Simulation summary

When In6AsP2Sb3 in C2/m is calculated with PET-OMAD-S (machine-learned potential), the wavenumber of the lowest-lying optical phonon at the Brillouin zone centre (negative if imaginary) is 38.95 cm^-1.
When RhAl6Ge2 in P-62m is calculated with PBEsol, the theoretical band gap is 0.0 eV.